Computed values

| compound | symmetry | theory | result |
|---|---|---|---|
| Sb$_2$SiS$_6$ | C2, No. 5 | r2SCAN+rVV10 | density ρ 3.23 g/cm³; energy relative to competing phases 19 meV/atom; cohesive energy per atom 3.62 eV/atom |
| Hg$_2$Mg | P6$_2$22, No. 180 | r2SCAN, from the optical spectrum | intraband plasma frequency 5.51 eV |